First-principles data

CsNaCoCl4 [P21/m] by r2SCAN+U+rVV10 -> energy separation to the next valence band of the same spin 0.00 eV